Simulation summary

HSE predicts that Nb₇MoC₄ (P3m1) has an average volume per atom of 14 Å³/atom.